Calculated properties

Compound  Symmetry  Theory  Result
ZnBi2O4  No. 135  r²SCAN  electron eff. mass (ab plane) 2.0 mₑ; electron mass parallel to the c-axis 1.5 mₑ
CrYCsCl6  No. 5  r²SCAN+U+rVV10  electron effective mass at 2° from [101] 9.7 mₑ; me* along b 21 mₑ
La3PbO6  No. 148  r²SCAN  electron eff. mass (ab plane) 2.0 mₑ; electron mass parallel to the c-axis 1.6 mₑ
LiMnAsO7C  No. 4  r²SCAN+U  me* along b 0.31 mₑ
TiZnAs2O6  No. 6  r²SCAN  electron m* at 10° relative to the a axis 2.4 mₑ; me* along b 3.8 mₑ; electron effective mass at 10° from the normal to the ab plane 5.1 mₑ
C11H11NO4  No. 4  r²SCAN+rVV10  me* along b 1.4 mₑ; electron m* at 2° relative to the a axis 4.3 mₑ; electron effective mass at 2° from the normal to the ab plane 31 mₑ
UTl2KBr8  No. 10  r²SCAN+rVV10  electron mass parallel to the c-axis 23 mₑ
Sn2FeTe2F2  No. 115  r²SCAN  electron eff. mass (ab plane) 0.66 mₑ; electron mass parallel to the c-axis 0.89 mₑ